formula & space group & system & method & unrelaxed formation energy [eV] & change of net moment [μB] \\
\hline
LaIrGe3 & I4mm & neutral vacant La site, La-rich chemical potentials & r²SCAN & 4.70 & 0.0 \\